Simulation summary

orthorhombic Zr₂NbNi₄Si₄ (Imm2) by MACE-MPA-0 (machine-learned potential) → cell volume V (Z = 2) 307.8 Å³, volume per atom 13.99 Å³